{"formula": "MgRh2Si2", "sg": "I4/mmm", "xc": "r2SCAN", "C_abs/V of a small sphere in water (400–700 nm) [μm²/μm³]": 18, "C_abs/V of a small sphere in water (700–1350 nm) [μm²/μm³]": 6.5}
{"formula": "wurtzite ZnS", "sg": "P63mc", "case": "S vacancy", "xc": "HSE06", "remark": "further charges may be stable", "trap level E_t − E_v (2+/0) [eV]": 1.56, "trap depth E_c − E_t (2+/0) [eV]": 1.88, "trap level E_t − E_v (0/2-) [eV]": 3.19, "trap depth E_c − E_t (0/2-) [eV]": 0.24}
{"formula": "Zn2CoTa2O8", "sg": "C2/c", "xc": "HSE06", "highest Co on-site moment magnitude within atom-centered spheres [μ_B]": 2.64}
{"formula": "ZrTiN2", "sg": "R-3m", "xc": "PBEsol with the coupling to phonons", "electronic heat capacity coefficient γ_el [mJ/(mol K²)]": 6.02}
{"formula": "HgTe", "sg": "P3221", "case": "interstitial Te", "xc": "HSE06", "trap level E_t − E_v (2+/0) [eV]": 0.38, "trap depth E_c − E_t (2+/0) [eV]": 0.58}
{"formula": "C5H4NO3PSn", "sg": "P21/c", "xc": "r2SCAN+rVV10", "stiffness matrix element C44 [GPa]": 10.0, "stiffness matrix element C55 [GPa]": 15.8, "stiffness matrix element C66 [GPa]": 6.1, "stiffness matrix element C15 [GPa]": -2.3, "stiffness matrix element C25 [GPa]": 3.1, "stiffness matrix element C35 [GPa]": -7.1}
{"formula": "Mg4Pd2In5", "sg": "P2/m", "xc": "r2SCAN", "stiffness matrix element C44 [GPa]": 29.1, "stiffness matrix element C55 [GPa]": 21.0, "stiffness matrix element C66 [GPa]": 21.6, "stiffness matrix element C15 [GPa]": -11.8, "stiffness matrix element C25 [GPa]": 4.8, "stiffness matrix element C35 [GPa]": -3.2}
{"formula": "LaAg3P2S8", "sg": "C2/c", "xc": "r2SCAN", "stiffness matrix element C11 [GPa]": 46.2, "stiffness matrix element C12 [GPa]": 25.7, "stiffness matrix element C13 [GPa]": 33.0, "stiffness matrix element C22 [GPa]": 59.2, "stiffness matrix element C23 [GPa]": 34.5, "stiffness matrix element C33 [GPa]": 60.2}
{"formula": "FeNi5Rh4", "sg": "C2/m", "xc": "r2SCAN", "magnetic polarization J [T]": 1.01, "electron spin polarisation at ε_F [%]": -52}
{"formula": "MnCrVO4", "sg": "Imma", "xc": "r2SCAN+U", "electric field gradient (EFG) V_zz at manganese nuclei [×10²¹ V/m²]": -0.74, "EFG asymmetry parameter η at the Mn site": 0.76, "size of the Mn NMR quadrupolar coupling C_Q [MHz]": 5.94, "highest zero-field quadrupole resonance frequency of the Mn nuclei [MHz]": 1.64, "electric field gradient (EFG) V_zz at chromium nuclei [×10²¹ V/m²]": -1.38, "EFG asymmetry parameter η at the Cr site": 0.43}
{"formula": "K2MgCl3F", "sg": "Immm", "xc": "HSE06", "calculated E_g [eV]": 6.65}
{"formula": "SrPrCuSe3", "sg": "Pnma", "xc": "r2SCAN+rVV10", "modulus of rigidity (G) [GPa]": 28.1, "Young's modulus E [GPa]": 71.1, "Poisson's ratio σ": 0.27, "mass density [g/cc]": 5.71, "bulk modulus of elasticity [GPa]": 49.8, "universal anisotropy index A^U": 0.54}
{"formula": "Hg11Ga4P4Cl16", "sg": "C2/m", "xc": "r2SCAN+rVV10", "m_e* [mₑ]": 0.59}
{"formula": "SmErCr2O8", "sg": "F222", "xc": "r2SCAN+U shifted to the HSE06 gap", "n_∞": 2.15, "high-frequency dielectric constant ε_∞": 4.64, "589 nm refractive index": 2.51, "optical anisotropy Δn in the long-wavelength limit": 0.181, "birefringence at a wavelength of 589 nm": 0.177, "direct absorption onset at α = 1 μm⁻¹ [eV]": 2.30}
{"formula": "SrScInSnO6", "sg": "R3", "xc": "PBEsol", "remark": "without LO-TO splitting", "highest-frequency Γ mode without LO–TO splitting [cm-1]": 646}
{"formula": "Ba2TeF2", "sg": "I4/mmm", "case": "300 K", "xc": "r2SCAN+rVV10", "50% quantile of the κ_L-weighted phonon frequency distribution [cm-1]": 52, "90% quantile of the κ_L-weighted phonon frequency distribution [cm-1]": 104}
{"formula": "Ba4SrU3O12", "sg": "C2", "xc": "r2SCAN+U", "distance to the convex hull [meV/atom]": 0.0, "mass density [g/cc]": 7.35}
{"formula": "Mo2AlC MAX phase(0001) slab", "xc": "r2SCAN", "E_surf [J/m²]": 2.49}
{"formula": "Ga6AlP7", "sg": "I-4m2", "case": "In_Ga (site 1 of 3), doped with 16.7% indium", "xc": "r2SCAN", "lattice constant a [Å]": 3.898, "c-axis length [Å]": 38.70, "⟨d⟩ from the doped site to its 4 NNs [Å]": 2.514, "change in cell volume per atom [%]": 3.611}
{"formula": "thortveitite-type scandium pyrogermanate", "xc": "r2SCAN", "modulus of rigidity (G) [GPa]": 61, "Young's modulus E [GPa]": 161}
{"formula": "NbVO5", "sg": "Ama2", "case": "+3.6% biaxial strain parallel to (001), zero out-of-plane strain", "xc": "r2SCAN", "energy relative to the unstrained structure [meV/atom]": 24.19, "avg. in-plane stress (+ = tension) [GPa]": 5.132}
{"formula": "VNi9Cu2", "sg": "P4/mmm", "xc": "r2SCAN + spin-orbit coupling", "μ_orb of V (spins ∥ c) [μ_B]": -0.004, "μ_orb of Cu (spins ∥ c) [μ_B]": 0.004, "orbital moment μ_L of V for spins parallel to the a axis [μ_B]": -0.003, "orbital moment μ_L of Cu for spins parallel to the a axis [μ_B]": 0.004}
{"formula": "Fr2PuO4", "sg": "I4/mmm", "xc": "r2SCAN shifted to the HSE06 gap", "n_∞": 2.02, "high-frequency dielectric constant ε_∞": 4.08, "589 nm refractive index": 2.11, "optical anisotropy Δn in the long-wavelength limit": 0.011, "birefringence at a wavelength of 589 nm": 0.058, "direct absorption onset at α = 1 μm⁻¹ [eV]": 2.59}
{"formula": "Zr3Sn2S8", "sg": "C2/m", "xc": "HSE06", "calculated direct band gap [eV]": 1.39, "calculated E_g^SOC [eV]": 1.02, "calculated smallest direct gap including spin–orbit coupling (SOC) [eV]": 1.38}